Calculated properties

At the r2SCAN level, Fe2ZnGa intermetallic (P4/mmm) shows a heat of formation of -0.07 eV/atom.
At the r2SCAN level, the silver copper cadmium chloride AgCuCdCl4 (Imma) shows a heat of formation of -0.89 eV/atom.
According to r²SCAN+rVV10, a random alloy of Ge0.938Zn0.062Se (Pnma) has a heat of formation of -0.23 eV/atom.
According to r²SCAN+rVV10, the lithium yttrium plutonium telluride Li3Y2PuTe6 (C2/m) has a heat of formation of -1.46 eV/atom.
At the HSE06 level, CuAl3 intermetallic (Pm-3m) (remark: doubtful: it includes the strain energy of another functional's geometry) shows a heat of formation of -0.03 eV/atom.
According to r2SCAN, Be4Al4C5 (P-3m1) has a heat of formation of -0.20 eV/atom.
According to r2SCAN, Y2CuZn intermetallic (P4/mmm) has a heat of formation of -0.29 eV/atom.
According to r²SCAN+rVV10, Zn3Sb2P4 (P21/c) has a heat of formation of -0.20 eV/atom.
According to HSE06, π-ErBO3 has a heat of formation of -3.29 eV/atom.
According to r2SCAN, La3VN5 (I4/mcm) has a heat of formation of -1.43 eV/atom.
According to r²SCAN+rVV10, SrTl2GeO4 (Pmn21) has a heat of formation of -1.80 eV/atom.
According to r2SCAN, the titanium indium carbide Ti5In2C3 (R-3m) has a heat of formation of -0.85 eV/atom.
According to MACE-MPA-0 (machine-learned potential), LaTi2CoIr intermetallic (Cmcm) has a heat of formation of -0.53 eV/atom.
At the r²SCAN+rVV10 level, AlSO4F (P-1) shows a heat of formation of -2.42 eV/atom.
According to r²SCAN+U, Fe2TiO5 (Cmc21) has a heat of formation of -2.28 eV/atom. Experiment gives Fe2TiO5 (pseudobrookite, Cmcm) a formation enthalpy of -1753.5 kJ/mol (298 K).
According to r²SCAN+rVV10, the barium calcium sulfide Ba2CaS3 (Immm) has a heat of formation of -2.40 eV/atom.
At the r²SCAN+U level, the lanthanum magnesium vanadium oxide La2MgVO6 (R-3) shows a heat of formation of -3.36 eV/atom.
According to r2SCAN, the silver tin phosphide Ag3SnP7 (P21/m) has a heat of formation of -0.09 eV/atom.
According to r2SCAN, the calcium lanthanum oxide CaLaO2 (Fd-3m) has a heat of formation of -3.06 eV/atom.
At the r2SCAN level, ErNiSi3 (Cmmm) shows a heat of formation of -0.71 eV/atom.
According to BLYP, tetragonal InTlTe2 has a heat of formation of -0.41 eV/atom.
At the r2SCAN level, LiCa4Ga6Al6 intermetallic (Im-3m) shows a heat of formation of -0.29 eV/atom.
At the PBE0 level, TiRh3 (Pm-3m) shows a heat of formation of -0.81 eV/atom.
At the r2SCAN level, the lead cadmium oxide PbCdO3 (Pnma) shows a heat of formation of -1.10 eV/atom.
At the r²SCAN-L level, Ti6InSb2 (P-62m) (remark: doubtful: it includes the strain energy of another functional's geometry) shows a heat of formation of -0.28 eV/atom.
At the r2SCAN level, ScK2Si4O10F (I4/m) shows a heat of formation of -3.12 eV/atom.
At the MACE-MPA-0 (machine-learned potential) level, NbPd intermetallic (Pmma) shows a heat of formation of -0.28 eV/atom.
According to LDA, ordered W0.25Mo0.75S2 (P-6m2) has a heat of formation of -1.08 eV/atom.
According to r2SCAN, HfTiCu2Sn4 intermetallic (P4mm) has a heat of formation of -0.15 eV/atom.
According to MS2, HfTiAuCu intermetallic (P4mm) (remark: doubtful: it includes the strain energy of another functional's geometry) has a heat of formation of -0.35 eV/atom.
According to r²SCAN+rVV10, ScCsGeS4 (P21/m) has a heat of formation of -1.37 eV/atom.
At the r²SCAN+rVV10 level, a random alloy of PbxZn1−xTe (x = 0.933) (Fm-3m) (remark: The cell didn't keep the structure that is given, since its atoms moved up to 1.3 Å from their sites, so its values are those of a distorted form) shows a heat of formation of -0.47 eV/atom.